DFT results

* Mg1 O12 Sr4 Ti3 (Im-3m, #229): DFT-r2SCAN molecular-field ordering temperature 188 K, paramagnetic Curie temperature θp 182 K, magnon bandwidth 994 meV
* Pd1 Pt2 Rh1 (R-3m, #166): DFT-r2SCAN molecular-field ordering temperature 665 K, paramagnetic Curie temperature θp 624 K, magnon bandwidth 845 meV